Computed values

Q: What does DFT (r2SCAN) give for NbRh2 (Cmmm)?
A: The elastic constant (C11) is 362 GPa, the elastic constant (C12) is 193 GPa, the elastic constant (C13) is 210 GPa, the elastic constant (C22) is 380 GPa, the elastic constant (C23) is 180 GPa and the elastic constant (C33) is 403 GPa.

Task: estimate the HSE06+SOC result for electrons as charge carriers in Bi4 S5 Te1 (C2/m).
Answer: highest power factor over relaxation time (300 K) 12 ×10¹⁰ W/(m K² s), highest power factor over relaxation time (600 K) 24 ×10¹⁰ W/(m K² s) and highest power factor over relaxation time (900 K) 35 ×10¹⁰ W/(m K² s)